La8AuAl2 (space group C2/m) by r²SCAN -> ρλ product along the least favorable axis 36.1 ×10⁻¹⁶ Ω m²